Computed values

Crystal & Space group & Case & Functional & Result \\
\hline
SrCu2GeSe4 & Ama2 & interstitial H, in the growth that favours it most & r²SCAN with HSE06 band edges & defect formation energy at mid-gap 1.88 eV \\
orthorhombic Y$_{3}$Sn$_{7}$ & Cmmm & - & r2SCAN & DOS(E$_{F}$) (with SOC) 0.33 per eV per atom \\
Ba5Nb3.5Ta0.5O15 & P-3m1 & random alloy & HSE06 & computed band gap with SOC 4.15 eV; computed direct band gap 4.20 eV; computed band gap bowing parameter 0.25 eV; bowing parameter with spin-orbit coupling 0.17 eV \\
tetragonal pentatitanium trisilicide (Ti$_{5}$Si$_{3}$) & I4/mcm & neutral Ti vacancy (14-fold site), supercell of 32 atoms, under silicon-rich conditions & PET-OMAD-S (machine-learned potential) & defect formation energy 1.63 eV \\
rhombohedral Au$_{4}$CaSb$_{2}$ & R$\bar{3}$m & - & PET-OMAD-S (machine-learned potential) & mean atomic volume 21.3 Å^3/atom \\
monoclinic LaGdTa$_{2}$O$_{8}$ & P2 & 1/1 SL & r2SCAN & net magnetization 0.58 μB/atom \\
AsSeS & P21 & holes & HSE06 with spin–orbit coupling & S (300 K, doping 1e+18 cm⁻³) 514 μV/K; S (300 K, doping 1e+19 cm⁻³) 321 μV/K; S (300 K, doping 1e+20 cm⁻³) 163 μV/K; S (300 K, doping 1e+21 cm⁻³) 56 μV/K \\
monoclinic CaScF$_{5}$ & C2/c & - & r²SCAN shifted to the HSE06 gap & lowest photon energy with direct absorption coefficient α$_{dir}$ ≥ 1 μm⁻¹ 9.20 eV; computed blueshift of the absorption onset from the bandgap 0.24 eV; lowest photon energy with direct absorption coefficient α$_{dir}$ ≥ 10 μm⁻¹ 9.38 eV; coefficient of direct absorption for 589 nm light 0.00 per μm; ideal solar cell efficiency η (thickness L = 0.5 μm, direct absorption) 0.0 % \\
tetragonal Rh$_{5}$Ir$_{4}$Cu & P4/mmm & - & r2SCAN & principal EFG component V$_{zz}$ at the Cu site 0.68 ×10²¹ V/m²; Cu-site field-gradient asymmetry parameter 0.00; modulus of the copper nuclear quadrupole coupling e²Qq/h 3.63 MHz; highest pure quadrupole resonance frequency of copper 1.81 MHz \\
AlInP$_{2}$(112) [P$\bar{4}$m2] [zincblende (110)] on a SrZn$_{2}$As$_{2}$(10$\bar{1}$1) [P$\bar{3}$m1] substrate & - & - & r²SCAN+rVV10 with HSE06 band edges & VBO (film relative to the substrate) -0.901 eV; CBO (film relative to the substrate) 0.198 eV \\
triclinic Li$_{5}$Co$_{2}$MnO$_{8}$ & P1 & - & r²SCAN+U & hole eff. mass (10° from a) 6.4 mₑ; m$_{h}$ at 10° to [001] 11 mₑ; effective hole mass at 2 degrees from the direction perpendicular to the a–c plane 23 mₑ \\
monoclinic MnFeTe$_{4}$ & P2/m & - & r²SCAN with spin–orbit coupling & magneto-crystalline anisotropy energy density K$_{MCA}$ 3.88 MJ/m³; anisotropy energy E$_{ani}$ 1.8 meV per magnetic atom; anisotropy field 23 T; hardness parameter κ 5.27; upper limit of the energy product 35 kJ/m³; net spin magnetization 0.42 T \\